Simulation summary

ScZr2As2 in P4/mbm, tetragonal by r2SCAN meta-GGA -> formation energy relative to the convex hull 78 meV/atom, atomisation energy per atom 5.42 eV per atom, total DOS at the Fermi energy 0.42 per eV per atom, bare Sommerfeld coefficient 5.00 mJ/(mol K²), volumetric mass density 6.44 g/cm^3